the RPA on formation and cohesion (on r2SCAN's orbitals) run on LiAlGe (F-43m) finished: formation energy by the RPA = -0.40 eV per atom, cohesive energy by the RPA = 3.24 eV per atom